formula  space group  experimental value  method  remark  result
Sc4MgAg2Zn  R-3m, #166  -  DFT-r2SCAN  -  energy above the convex hull 17 meV/atom; atomisation energy per atom 3.36 eV/atom; DOS at EF 0.78 per eV per atom; γ_bare 14.72 mJ/(mol K²); density ρ 4.97 g/cm3
CaLaNiFeO6  Pc  -  r2SCAN+U  -  energy above the convex hull 0.0 meV/atom; DOS at EF 0.04 per eV per atom; γ_bare 0.8 mJ/(mol K²); density ρ 5.82 g/cm3
Mg5Pd2Zn  Pbam, #55  -  DFT-r2SCAN  -  energy above the convex hull 54 meV/atom; atomisation energy per atom 2.67 eV/atom; DOS at EF 0.30 per eV per atom; γ_bare 5.68 mJ/(mol K²); density ρ 4.79 g/cm3
V6GaGe  Pm-3, #200  -  DFT-r2SCAN  -  energy above the convex hull 25 meV/atom; atomisation energy per atom 4.65 eV/atom; DOS at EF 1.18 per eV per atom; γ_bare 22.24 mJ/(mol K²); density ρ 6.86 g/cm3
BaCuSi2  Pmmn  -  DFT-r2SCAN  -  energy above the convex hull 70 meV/atom; atomisation energy per atom 4.15 eV/atom; DOS at EF 0.31 per eV per atom; γ_bare 2.92 mJ/(mol K²); density ρ 4.89 g/cm3
Ag5In4  P-1, #2  -  DFT-r2SCAN  -  energy above the convex hull 57 meV/atom; atomisation energy per atom 2.66 eV/atom; DOS at EF 0.32 per eV per atom; γ_bare 6.75 mJ/(mol K²); density ρ 9.19 g/cm3
Sr2Rh12Si7  P-6, #174  -  DFT-r2SCAN  -  energy above the convex hull 0.0 meV/atom; atomisation energy per atom 5.71 eV/atom; DOS at EF 0.48 per eV per atom; γ_bare 23.5 mJ/(mol K²); density ρ 8.43 g/cm3
CaNi2Cu  R-3m, #166  -  DFT-r2SCAN  -  energy above the convex hull 2 meV/atom; atomisation energy per atom 3.94 eV/atom; DOS at EF 0.62 per eV per atom; γ_bare 5.84 mJ/(mol K²); density ρ 6.31 g/cm3
2H-niobium(IV) telluride (NbTe2)  P6_3/mmc, #194  NbTe2 (C2/m): Sommerfeld coefficient 3 mJ/(mol K²); NbTe2 (hexagonal): density 7.62 g/cm³  r2SCAN+rVV10  -  energy above the convex hull 0.0 meV/atom; atomisation energy per atom 4.47 eV/atom; DOS at EF 0.47 per eV per atom; γ_bare 3.33 mJ/(mol K²); density ρ 7.02 g/cm3; spin-orbit-corrected formation energy per atom -0.538 eV/atom
Cu8Sb  I4/mmm, #139  -  DFT-r2SCAN  -  energy above the convex hull 63 meV/atom; atomisation energy per atom 3.68 eV/atom; DOS at EF 0.31 per eV per atom; γ_bare 6.66 mJ/(mol K²); density ρ 9.16 g/cm3; spin-orbit-corrected formation energy per atom 0.064 eV/atom
Tm2Au2In  P4/mbm, #127  -  DFT-r2SCAN  4f levels left out  energy above the convex hull 0.0 meV/atom; DOS at EF 0.50 per eV per atom; γ_bare 5.95 mJ/(mol K²); density ρ 12.58 g/cm3; spin-orbit-corrected formation energy per atom -0.941 eV/atom
Sn4Sb2P  R-3m, #166  -  r2SCAN+rVV10  -  energy above the convex hull 24 meV/atom; atomisation energy per atom 3.29 eV/atom; DOS at EF 0.30 per eV per atom; γ_bare 4.97 mJ/(mol K²); density ρ 6.58 g/cm3; spin-orbit-corrected formation energy per atom 0.003 eV/atom
Y4In2O  P2_1/m, #11  -  DFT-r2SCAN  -  energy above the convex hull 40 meV/atom; atomisation energy per atom 4.75 eV/atom; DOS at EF 0.33 per eV per atom; γ_bare 5.39 mJ/(mol K²); density ρ 5.39 g/cm3
PdBiAs  P2_13, #198  -  DFT-r2SCAN  -  energy above the convex hull 44 meV/atom; atomisation energy per atom 3.32 eV/atom; DOS at EF 0.33 per eV per atom; γ_bare 2.37 mJ/(mol K²); density ρ 9.87 g/cm3; spin-orbit-corrected formation energy per atom -0.210 eV/atom
ZrRuGa2  P2_1/m, #11  -  DFT-r2SCAN  -  energy above the convex hull 65 meV/atom; atomisation energy per atom 4.98 eV/atom; DOS at EF 0.55 per eV per atom; γ_bare 5.16 mJ/(mol K²); density ρ 8.36 g/cm3
LaFeSn  P4/nmm  -  DFT-r2SCAN  -  energy above the convex hull 232 meV/atom; atomisation energy per atom 4.33 eV/atom; DOS at EF 0.52 per eV per atom; γ_bare 3.66 mJ/(mol K²); density ρ 6.80 g/cm3; spin-orbit-corrected formation energy per atom -0.383 eV/atom
CaUPd6  P4/mmm  -  DFT-r2SCAN  -  energy above the convex hull 0.0 meV/atom; atomisation energy per atom 4.68 eV/atom; DOS at EF 0.32 per eV per atom; γ_bare 6.00 mJ/(mol K²); density ρ 11.01 g/cm3; spin-orbit-corrected formation energy per atom -0.668 eV/atom
Pb2AsI  R-3m  -  r2SCAN+rVV10  -  energy above the convex hull 0.0 meV/atom; atomisation energy per atom 3.05 eV/atom; DOS at EF 0.03 per eV per atom; γ_bare 0.32 mJ/(mol K²); density ρ 7.85 g/cm3; spin-orbit-corrected formation energy per atom -0.295 eV/atom
CrPt6Au  P4/mmm  -  DFT-r2SCAN  -  energy above the convex hull 23 meV/atom; atomisation energy per atom 5.28 eV/atom; DOS at EF 1.01 per eV per atom; γ_bare 19.12 mJ/(mol K²); density ρ 19.26 g/cm3; spin-orbit-corrected formation energy per atom -0.151 eV/atom
BaPdZnAl  R3m, #160  -  DFT-r2SCAN  -  energy above the convex hull 52 meV/atom; atomisation energy per atom 3.32 eV/atom; DOS at EF 0.65 per eV per atom; γ_bare 6.12 mJ/(mol K²); density ρ 5.61 g/cm3
Cu2Se3S  Pm, #6  -  DFT-r2SCAN  -  energy above the convex hull 34 meV/atom; atomisation energy per atom 3.19 eV/atom; DOS at EF 0.46 per eV per atom; γ_bare 6.48 mJ/(mol K²); density ρ 5.84 g/cm3
Hf2Ni3Pt3  Pmmm, #47  -  DFT-r2SCAN  -  energy above the convex hull 13 meV/atom; atomisation energy per atom 6.31 eV/atom; DOS at EF 0.14 per eV per atom; γ_bare 2.56 mJ/(mol K²); density ρ 16.04 g/cm3; spin-orbit-corrected formation energy per atom -0.836 eV/atom
Ca3AuAl3Si2  P-62m, #189  -  DFT-r2SCAN  -  energy above the convex hull 0.0 meV/atom; atomisation energy per atom 3.91 eV/atom; DOS at EF 0.13 per eV per atom; γ_bare 2.70 mJ/(mol K²); density ρ 4.13 g/cm3; spin-orbit-corrected formation energy per atom -0.614 eV/atom
BaCuMnTe3  Cmcm  -  r2SCAN+rVV10  -  energy above the convex hull 55 meV/atom; atomisation energy per atom 3.77 eV/atom; DOS at EF 0.49 per eV per atom; γ_bare 6.90 mJ/(mol K²); density ρ 6.37 g/cm3; spin-orbit-corrected formation energy per atom -0.877 eV/atom